DFT results

Calculations on Mg6ZnSb in Amm2 with r²SCAN yield an interband ε2 at 3 eV of 8.1 and an interband ε2 at 5 eV of 1.7. Calculations on Sc2ZrSnC in P4/mmm with r²SCAN yield an interband ε2 at 0.5 eV of 4.6, an interband ε2 at 0.75 eV of 3.4, an interband ε2 at 1 eV of 12, an interband ε2 at 1.25 eV of 18, an interband ε2 at 1.5 eV of 18 and an interband ε2 at 2 eV of 16. Calculations on SrBiO3 in R-3c with r²SCAN yield an interband ε2 at 3 eV of 2.5 and an interband ε2 at 5 eV of 3.8. With r²SCAN, we obtain for La2ScRh3As4 in P-4m2 an interband ε2 at 0.5 eV of 50, an interband ε2 at 0.75 eV of 22, an interband ε2 at 1 eV of 15, an interband ε2 at 1.25 eV of 15, an interband ε2 at 1.5 eV of 13 and an interband ε2 at 2 eV of 12. Calculations on Mg2Tl in P-62m with r²SCAN yield an interband ε2 at 3 eV of 10 and an interband ε2 at 5 eV of 1.7. With r²SCAN, we obtain for Na3B20 in Cmmm an interband ε2 at 0.5 eV of 2.1, an interband ε2 at 0.75 eV of 9.5, an interband ε2 at 1 eV of 4.5, an interband ε2 at 1.25 eV of 1.7, an interband ε2 at 1.5 eV of 0.95 and an interband ε2 at 2 eV of 0.46. With r²SCAN, we obtain for KCuPaS4 in P21/m an interband ε2 at 3 eV of 4.4 and an interband ε2 at 5 eV of 3.8. Calculations on SrAuGa3 in Cmcm with r²SCAN yield an interband ε2 at 0.5 eV of 37, an interband ε2 at 0.75 eV of 45, an interband ε2 at 1 eV of 39, an interband ε2 at 1.25 eV of 29, an interband ε2 at 1.5 eV of 23 and an interband ε2 at 2 eV of 15. With r²SCAN, we obtain for LaTiPt2Zn in I-4m2 an interband ε2 at 0.5 eV of 77, an interband ε2 at 0.75 eV of 55, an interband ε2 at 1 eV of 33, an interband ε2 at 1.25 eV of 21, an interband ε2 at 1.5 eV of 19 and an interband ε2 at 2 eV of 19. With r²SCAN+rVV10, we obtain for AgTe2S4 in C2/m an interband ε2 at 3 eV of 20 and an interband ε2 at 5 eV of 6.3. Calculations on Sn4Sb2TeSe in Fmm2 with r²SCAN+rVV10 yield an interband ε2 at 3 eV of 12 and an interband ε2 at 5 eV of 3.2. Calculations on Cu2Au8In in C2/m with r²SCAN yield an interband ε2 at 0.5 eV of 101, an interband ε2 at 0.75 eV of 35, an interband ε2 at 1 eV of 17, an interband ε2 at 1.25 eV of 11, an interband ε2 at 1.5 eV of 6.0 and an interband ε2 at 2 eV of 5.4. Calculations on ZrPd7Ge2 in I4/mmm with r²SCAN yield an interband ε2 at 3 eV of 14 and an interband ε2 at 5 eV of 7.8. With r²SCAN, we obtain for Pd8AgSb2 in Immm an interband ε2 at 0.5 eV of 60, an interband ε2 at 0.75 eV of 51, an interband ε2 at 1 eV of 49, an interband ε2 at 1.25 eV of 33, an interband ε2 at 1.5 eV of 25 and an interband ε2 at 2 eV of 18. Calculations on PdPt14Ge in Cmmm with r²SCAN yield an interband ε2 at 0.5 eV of 128, an interband ε2 at 0.75 eV of 70, an interband ε2 at 1 eV of 42, an interband ε2 at 1.25 eV of 30, an interband ε2 at 1.5 eV of 25 and an interband ε2 at 2 eV of 18. With r²SCAN+rVV10, we obtain for CdGa4Bi4S in R3m an interband ε2 at 0.5 eV of 5.4, an interband ε2 at 0.75 eV of 6.1, an interband ε2 at 1 eV of 8.7, an interband ε2 at 1.25 eV of 12, an interband ε2 at 1.5 eV of 20 and an interband ε2 at 2 eV of 14.